We ran r2SCAN on Sc4Ir3Ag (P4/mmm) and found that its states at the Fermi level is 0.34 per eV per atom.
We ran r2SCAN on Pd$_2$CuAl$_3$ (P$\bar{3}$m1) and found that its states at the Fermi level is 0.21 per eV per atom.
We ran r2SCAN on Y$_4$PdGe$_8$ (Pmm2) and found that its states at the Fermi level is 0.33 per eV per atom.
We ran r2SCAN on Ca3FeN3 (P63/m) and found that its states at the Fermi level is 0.16 per eV per atom.
We ran r2SCAN on Zr3TiZn4 (P4/mmm) and found that its states at the Fermi level is 0.19 per eV per atom.
We ran r2SCAN on TiRhAl (P63/mmc) and found that its states at the Fermi level is 0.42 per eV per atom.
When Ti$_3$AuC (P2$_1$/m) is calculated with r2SCAN, the states at the Fermi level is 0.60 per eV per atom.
We ran r2SCAN on Y$_8$PSe$_3$S$_4$ (R$\bar{3}$m) and found that its states at the Fermi level is 0.42 per eV per atom.
When YSc3Cu4 (P4/mmm) is calculated with r2SCAN, the states at the Fermi level is 0.60 per eV per atom.
We ran r2SCAN on V$_4$Cr$_3$ (Cm) and found that its states at the Fermi level is 1.06 per eV per atom.
We ran r2SCAN on Y2ScSi2 (P4/mbm) and found that its states at the Fermi level is 0.54 per eV per atom.
We ran r2SCAN on Ba$_2$Rh$_3$InSn$_4$ (P$\bar{4}$m2) and found that its states at the Fermi level is 0.68 per eV per atom.
When Mg$_3$MoPt$_{12}$ (P4/mmm) is calculated with r2SCAN, the states at the Fermi level is 0.80 per eV per atom.
When Sc$_2$Cu$_2$Ag (P4/mbm) is calculated with r2SCAN, the states at the Fermi level is 0.75 per eV per atom.
When CaZrRh (P4/nmm) is calculated with r2SCAN, the states at the Fermi level is 1.09 per eV per atom.
We ran r2SCAN+rVV10 on Y$_3$As$_2$Te (P$\bar{3}$m1) and found that its states at the Fermi level is 0.23 per eV per atom.
We ran r2SCAN on ScCrPt$_4$Ga$_2$ (P4/mmm) and found that its states at the Fermi level is 0.13 per eV per atom.
We ran r2SCAN on Hf$_2$Co$_3$ (Cmce) and found that its states at the Fermi level is 0.74 per eV per atom.
When Ta$_2$Nb$_3$W (Cmmm) is calculated with r2SCAN, the states at the Fermi level is 1.16 per eV per atom.
We ran r2SCAN on Y$_2$RuSn$_2$ (C2/m) and found that its states at the Fermi level is 0.46 per eV per atom.
When Y$_2$Ni$_{15}$Zn$_2$ (R$\bar{3}$m) is calculated with r2SCAN, the states at the Fermi level is 0.83 per eV per atom.
We ran r2SCAN+rVV10 on La6GeSb2Se3 (C2/m) and found that its states at the Fermi level is 0.35 per eV per atom.
We ran r2SCAN on MgTa$_4$Rh$_5$ (P4/mmm) and found that its states at the Fermi level is 0.78 per eV per atom.
We ran r2SCAN on perovskite-type Rh3ErB and found that its states at the Fermi level is 0.62 per eV per atom.